{"compound": "AuMgBa₂", "space_group": "Amm2, orthorhombic", "method": "DFT-r2SCAN", "electric field gradient (EFG) Vzz at magnesium nuclei [×10²¹ V/m²]": 1.11, "asymmetry parameter η of the Mg EFG tensor": 0.96, "Mg NQCC (absolute value) [MHz]": 5.34, "max. NQR freq. (Mg) [MHz]": 1.42}
{"compound": "AuVTi₂N", "space_group": "P4/mmm, tetragonal", "method": "DFT-r2SCAN", "V NQCC (absolute value) [MHz]": 9.00, "max. NQR freq. (V) [MHz]": 1.93, "electric field gradient (EFG) Vzz at nitrogen nuclei [×10²¹ V/m²]": -0.06, "asymmetry parameter η of the N EFG tensor": 0.00, "N NQCC (absolute value) [MHz]": 0.029, "max. NQR freq. (N) [MHz]": 0.022}